* Mg2La4HgSn (Pmmm): r2SCAN cell volume (8 atoms) 246.3 Å³, volume per atom 30.78 Å³
* orthorhombic Ti2Mo3Si3 (Ibam): r2SCAN+D3(BJ) unit cell volume 456.9 Å³, number of atoms in the cell 32
* monoclinic Ag2HgGeS2Te2 (C2): MACE-MPA-0 (machine-learned potential) conventional cell volume (Z = 2) 452.8 Å³, volume per atom 28.30 Å³
* monoclinic C2H12CuN8O8 (C2/c): r2SCAN+rVV10 unit-cell volume (124 atoms) 1079 Å³, volume per atom 8.700 Å³
* rhombohedral Li2PtCl6 (R-3): HSE06+D3 cell volume V (hexagonal axes) 545.9 Å³, number of atoms in the cell 27, volume per atom 20.22 Å³
* cubic Cs2KIrH6 (Fm-3m): PBEsol unit cell volume (Z = 4) 665.8 Å³
* cubic In (Pm-3m): LAK volume of the conventional unit cell (1 atom) 31.97 Å³
* rhombohedral Hf2NbN2 (R-3m): OFR2 volume of the conventional unit cell (hexagonal axes) 199.2 Å³, number of atoms in the cell 15